DFT results

| formula | symmetry | system | functional | result | lab value |
|---|---|---|---|---|---|
| BaZn2Sn2 intermetallic | P4/nmm | - | DFT-r2SCAN | resistivity at 300 K of a square wire 8 nm wide in r2SCAN 38.2 μΩ cm | - |
| LaTe3 (lanthanum telluride) | Cmcm | - | rev-vdW-DF2 | density 6.75 g/cm³; energy above competing phases -7 meV/atom; states at Fermi level 0.25 per eV per atom | density 6.88 g/cm³ (orthorhombic (pseudotetragonal)) |
| Ca2ScVO6 | R3 | - | DFT-r2SCAN | volume 11.6 Å³ per atom | - |
| SnSe, doped with 10^19.58 cm⁻³ Li, grown at 520 °C with anion share 1 | - | - | r2SCAN | log10 of the holes per cm³ 20.09; acceptor level 0.000865 eV; log10 of the compensating charge per cm³ 14.11; supersaturation -0.116 eV | - |
| Ti2ZrC3 (titanium zirconium carbide) | I4/mmm | - | DFT-PBEsol | density of states within about 0.2 eV of the Fermi level 0.137 states/eV per atom; shear modulus (Hill average) 175.6 GPa; Young's modulus (Hill average) 425.9 GPa; elastic constant C11 476.9 GPa; elastic constant C12 147.2 GPa; elastic constant C13 111.8 GPa | - |
| Rb2SeCl6 | Fm-3m | - | DFT-HSE06 | calculated least direct gap 3.40 eV | - |
| InGaAl3As5 (indium gallium aluminum arsenide) | P1 | - | r2SCAN+rVV10 | volume 23.6 Å³ per atom | - |
| Ga-II | I-43d | -1% biaxial strain in the (111) plane | DFT-r2SCAN | density of states within about 0.2 eV of the Fermi level 0.373 states/eV per atom; energy relative to the unstrained cell 0.762 meV/atom; mean in-plane stress, positive in tension -0.898 GPa | - |
| CaNi2RhB2 (calcium nickel rhodium boride) | P6/mmm | - | DFT-r2SCAN | density 6.74 g/cm³; cohesive energy 5.34 eV/atom; states at Fermi level 0.29 per eV per atom | - |
| Mn2Co3As (manganese cobalt arsenide) | P-3m1 | - | DFT-r2SCAN | energy of formation -0.21 eV per atom | - |
| ordered InSb0.25P0.75 | P-43m | on the lattice of In4SbAs3 | r2SCAN+D3(BJ)-ATM | shear modulus (Hill average) 28.42 GPa; Young's modulus (Hill average) 69.77 GPa; elastic constant C11 69.33 GPa; elastic constant C12 29.40 GPa; elastic constant C44 36.00 GPa; Poisson's ratio (Hill average) 0.228 | - |
| InP (indium phosphide) | - | -1.5% biaxial strain in the (001) plane | vdW-DF-C09 | mean electron mass 0.04 electron masses | unstrained InP (zincblende, F-43m): electron mass 0.077 m_e (300 K) |